DFT results

Crystal & Space group & Functional & Result \\
\hline
As4 In5 P1 & I4/mmm & PET-MAD-S 1.6 (machine-learned potential) & volume of the unit cell 450.6 Å³; number of formula units Z 2 \\
MnNi3 & P63/mmc & r²SCAN & volume of the unit cell 90.14 Å³; number of atoms in the cell 8 \\
Sr2ZnCuAs2 & P-6m2 & r²SCAN & volume of the unit cell 139.2 Å³; number of atoms in the cell 6 \\
ZrZnGa₂ intermetallic & P4/mmm & HSE06 & volume of the unit cell (Z = 1) 66.70 Å³ \\